First-principles data

Q: What does r2SCAN meta-GGA give for Ag7Pd (Fm-3m, cubic)?
A: The unit cell volume (Z = 4) is 541.4 Å³.

Q: What does r2SCAN+U give for Cr6O11 (P-1, triclinic)?
A: The unit-cell volume is 327.8 Å³ and the number of formula units Z is 2.

Task: estimate the GFN1-xTB (tight binding) result for LiPd7 (Fm-3m, cubic).
Answer: unit-cell volume 489.9 Å³ and number of formula units Z 4

Task: estimate the PBE+D3 result for Li2Ba (P6/mmm, hexagonal).
Answer: volume of the unit cell (Z = 1) 113.4 Å³ and volume per atom 37.79 Å³

Q: What does r2SCAN+U give for LaCoO3 (lanthanum cobaltite) (P-1, triclinic)?
A: The cell volume V (Z = 2) is 114.9 Å³ and the volume per atom is 11.49 Å³.

Q: What does vdW-DF-cx give for Ga2SeTe2 (R-3m, rhombohedral)?
A: The cell volume V (hexagonal axes) is 383.4 Å³, the number of formula units Z is 3 and the volume per atom is 25.56 Å³.

Q: What does DFT-LDA give for AgCuNiBi (F-43m)?
A: The cell volume is 254.0 Å³ and the number of formula units Z is 4.

Task: estimate the PET-OMat-S (machine-learned potential) result for VTiO4 (Cmmm, orthorhombic).
Answer: cell volume (Z = 2) 126.1 Å³

Q: What does DFT (PBEsol) give for AuCoSn2 (P3m1)?
A: The volume of the unit cell (Z = 3) is 229.2 Å³.

Task: estimate the r2SCAN+U result for Li6Mn15O32 (P-1).
Answer: unit cell volume (53 atoms) 542.2 Å³

Task: estimate the GFN1-xTB (tight binding) result for TiO2 (titanium dioxide) (P6222, hexagonal).
Answer: unit-cell volume 153.2 Å³ and number of atoms in the cell 9

Q: What does r2SCAN+rVV10 give for MgScTi (P4/nmm)?
A: The cell volume (6 atoms) is 125.8 Å³ and the volume per atom is 20.97 Å³.

Task: estimate the r2SCAN+rVV10 result for NbHfSe4 (R3m, rhombohedral).
Answer: unit cell volume (hexagonal axes, Z = 3) 427.9 Å³

Task: estimate the rev-vdW-DF2 result for SnZnO2 (P4mm, tetragonal).
Answer: unit-cell volume (Z = 1) 69.03 Å³

Q: What does DFT (PBE) give for InTlP2Se6 (P-1, triclinic) (remark: it relaxed far from the starting structure)?
A: The unit cell volume (Z = 2) is 621.0 Å³.

Q: What does WC give for Co7Rh (Fm-3m, cubic)?
A: The volume of the unit cell (Z = 4) is 354.8 Å³.

Task: estimate the rVV10 result for Xe (xenon) (P63/mmc, hexagonal).
Answer: unit cell volume 108.4 Å³, number of atoms in the cell 2 and volume per atom 54.22 Å³

Task: estimate the rev-vdW-DF2 result for Mo2Nb2S3Se2Te3 (Pm, monoclinic).
Answer: cell volume 272.0 Å³, number of formula units Z 1 and volume per atom 22.67 Å³

Task: estimate the SevenNet-0 (machine-learned potential) result for Mg2STe (P3m1).
Answer: unit cell volume 113.6 Å³, number of formula units Z 1 and volume per atom 28.40 Å³

Q: What does r2SCAN meta-GGA give for w-indium nitride?
A: The conventional cell volume (4 atoms) is 62.55 Å³.

Task: estimate the DFT (PBEsol) result for AgNaMnTe2 (F222).
Answer: unit cell volume 522.9 Å³ and number of formula units Z 4

Task: estimate the r2SCAN meta-GGA result for wulfenite (lead molybdate) (I41/a, tetragonal).
Answer: unit-cell volume (Z = 4) 359.8 Å³

Q: What does PET-OMat-S+D3(BJ) (machine-learned potential) give for GaIn2N3 (Immm, orthorhombic)?
A: The unit cell volume is 140.9 Å³ and the number of formula units Z is 2.

Task: estimate the DFT (PBEsol) result for TiNiCuAl (F-43m).
Answer: unit cell volume 204.1 Å³ and number of formula units Z 4